| formula | symmetry | theory | remark | formation enthalpy [eV/atom] | measured |
|---|---|---|---|---|---|
| GaIn | No. 123 | AM05 | doubtful: it includes the strain energy of another functional's geometry | 0.03 | - |
| Ag2WO4 | Pnn2 | vdW-DF3-opt2 | - | -1.36 | Ag2WO4 (phase not stated): formation enthalpy -221.2 kcal/mol (298 K) |
| μ-Co₆Nb₇ | - | r²SCAN | - | -0.08 | - |
| orthorhombic GeS₂ | No. 43 | PBEsol | - | -0.33 | GeS2 (phase not stated): formation enthalpy -125.4 kJ/mol (298 K) |
| MoNbTaP₃ | No. 8 | r²SCAN | - | -0.93 | - |
| AgMgCrCl6 | P-31c | r2SCAN+U | - | -1.48 | - |
| AlGaSc₂N₄ | No. 82 | PBEsol | - | -1.29 | - |
| Zn₂Ca₃Sr | No. 99 | PET-MAD-S 1.6 (machine-learned potential) | - | -0.15 | - |
| Pa₂CuLi₂S₆ | No. 12 | r²SCAN | - | -1.51 | - |
| In₂CuAuO₄ | No. 187 | PBEsol | - | -1.11 | - |
| SnCd₄SiO₈ | No. 82 | MACE-MPA-0 (machine-learned potential) | - | -1.64 | - |
| Mo₂Sn₃SSe₉ | No. 156 | TM | doubtful: it includes the strain energy of another functional's geometry | -0.38 | - |